crystal; space group; functional; result
Pd2Ga; P6/mmm; r²SCAN; "cell volume V 45.93 Å³; number of atoms in the cell 3"
Zn6SeTe5; P-3m1; PET-MAD-S 1.6 (machine-learned potential); "volume of the conventional unit cell 272.2 Å³; number of atoms in the cell 12"
rutile-type cobalt fluoride; -; r2SCAN+rVV10; unit cell volume (6 atoms) 68.52 Å³
Rh3P3I5Cl; P31m; vdW-DF2; conventional cell volume (Z = 1) 338.0 Å³
SbO2; C2/m; BEEF-vdW; "conventional cell volume 383.7 Å³; number of atoms in the cell 24"
MnCo2Ni; I-4m2; GGA-PBEsol; "unit cell volume 82.40 Å³; number of formula units Z 2; volume per atom 10.30 Å³"
barium tin oxide (BaSnO3); P6_3/mmc; GGA-PBEsol; "volume of the conventional unit cell 162.2 Å³; number of atoms in the cell 10"
PuRh2; Fd-3m; r²SCAN; unit-cell volume (24 atoms) 425.0 Å³
Li4Fe2TeO8; Pbam; r2SCAN+U; "unit cell volume (30 atoms) 310.2 Å³; volume per atom 10.34 Å³"
CsAg2As; I4_1/amd; r2SCAN+rVV10; "unit-cell volume 540.5 Å³; number of atoms in the cell 16; volume per atom 33.78 Å³"
Fe9S8; Fm-3m; r²SCAN; "unit-cell volume 1151 Å³; number of formula units Z 4"
La2AgCuSi2; P-6m2; PET-OMat-S (machine-learned potential); "cell volume 135.8 Å³; number of formula units Z 1; volume per atom 22.63 Å³"